Calculated properties

1. La4Se3O4 (space group Amm2): DFT-LDA unit cell volume 444.0 Å³, number of formula units Z 2